Simulation summary

compound & symmetry & method & remark & result \\
\hline
FeCo$_7$ & Cmmm, #65 & GGA-PBEsol & - & unit cell volume 167.8 Å³; number of atoms in the cell 16; volume per atom 10.49 Å³ \\
wurtzite-derived beta-CuGaO$_2$ & - & r2SCAN meta-GGA & - & cell volume (16 atoms) 190.7 Å³; volume per atom 11.92 Å³ \\
body-centered cubic SF$_6$ & - & HSE06+D3 & doubtful: two programs disagree under rVV10 & unit cell volume 192.6 Å³; number of formula units Z 2 \\
PbCu$_2$O$_3$ & Pmmn, #59 & GGA-PBEsol & - & volume of the conventional unit cell 166.1 Å³; number of atoms in the cell 12 \\
Ag$_2$CuGaF$_6$ & C2/m, #12 & r2SCAN+SOC & - & cell volume (Z = 2) 270.5 Å³ \\
In$_2$AlGaN$_3$As & Cm, #8 & GGA-PBEsol & - & unit cell volume (16 atoms) 250.4 Å³; volume per atom 15.65 Å³ \\
Os$_2$TaGa & Fm$\bar{3}$m, #225 & r2SCAN meta-GGA & - & volume of the unit cell (16 atoms) 238.2 Å³ \\
Sr$_3$IrN$_3$ & P6$_3$/m, #176 & r2SCAN meta-GGA & - & cell volume V (Z = 2) 271.5 Å³ \\
Gd$_6$TaO$_{12}$ & R$\bar{3}$, #148 & GGA-PBEsol & - & conventional cell volume (hexagonal axes, 57 atoms) 785.5 Å³ \\
K2MoOCl5 & I4mm & r2SCAN meta-GGA & - & conventional cell volume (18 atoms) 461.4 Å³ \\
IrAgCs₂Cl₆ & Fm-3m, No. 225 & HSE06 hybrid DFT & - & volume of the conventional unit cell 1092 Å³; number of atoms in the cell 40; volume per atom 27.31 Å³ \\
In2Ga3Sb2As3 & Imm2 & DFT-LDA & - & unit-cell volume (20 atoms) 531.3 Å³ \\
CuScSe$_2$ & P3m1, #156 & HSE06+D3 & - & unit cell volume (Z = 1) 80.60 Å³; volume per atom 20.15 Å³ \\
Mg$_5$S$_2$Se$_2$Te & R3m, #160 & r2SCAN+D3(BJ) & - & volume of the conventional unit cell (hexagonal axes) 770.9 Å³; number of formula units Z 3 \\
TlGaSe$_2$ & I4/mcm, #140 & r2SCAN meta-GGA & - & cell volume V (Z = 4) 427.0 Å³ \\
CaLaPS & R3m, #160 & PET-MAD-S 1.6 (machine-learned potential) & - & unit cell volume (hexagonal axes, Z = 3) 311.4 Å³ \\
Ni3In2Sn & R32 & HSE06 hybrid DFT & - & unit cell volume (hexagonal axes, 36 atoms) 618.8 Å³; volume per atom 17.19 Å³ \\
CdSe$_2$O$_5$ & P2$_1$/c, #14 & r2SCAN+rVV10 & - & unit cell volume (Z = 4) 481.3 Å³ \\
Nd$_2$CN$_2$O$_2$ & P$\bar{3}$m1, #164 & SevenNet-l3i5 (machine-learned potential) & - & cell volume V (Z = 1) 111.4 Å³ \\
Tm$_3$Ir$_2$Si$_3$ & Cmcm, #63 & r2SCAN meta-GGA & - & volume of the conventional unit cell 591.0 Å³; number of formula units Z 4; volume per atom 18.47 Å³ \\
Ba$_3$Pt & Cmmm, #65 & r2SCAN meta-GGA & - & unit cell volume 415.2 Å³; number of formula units Z 2 \\
B$_8$P$_7$N & P3m1, #156 & PET-OMAD-S (machine-learned potential) & - & cell volume V 172.4 Å³; number of formula units Z 1 \\
BaBe2PAs & I4mm & r2SCAN meta-GGA & - & conventional cell volume (10 atoms) 189.5 Å³ \\
HfZr$_2$Ru$_2$Pd$_2$ & I4/mmm, #139 & r2SCAN meta-GGA & - & unit cell volume (Z = 2) 239.8 Å³ \\
TiVO4 & C2/m & r2SCAN+U+rVV10 & - & cell volume V 558.7 Å³; number of formula units Z 8 \\
CdHg$_4$STe$_4$ & Imm2, #44 & SOGGA11 & - & volume of the conventional unit cell (20 atoms) 730.9 Å³ \\
alpha-CsCl & Pm-3m & MS2 & - & cell volume 70.82 Å³; number of formula units Z 1 \\
Co$_2$Pt$_3$Ni$_3$ & Pm, #6 & GGA-PBEsol & - & unit-cell volume (Z = 1) 98.65 Å³ \\
Co2Ni13 & P-1 & r2SCAN meta-GGA & - & conventional cell volume (15 atoms) 157.9 Å³ \\
NaH$_3$SeO$_5$ & Cc, #9 & GGA-PBEsol & - & unit-cell volume (Z = 4) 466.0 Å³ \\
ZnCd4Se2S3 & C2 & r2SCAN meta-GGA & - & unit cell volume (20 atoms) 509.1 Å³; volume per atom 25.46 Å³ \\
In$_3$P$_2$As & Imm2, #44 & PBE+D4 & - & unit-cell volume 320.8 Å³; number of formula units Z 2 \\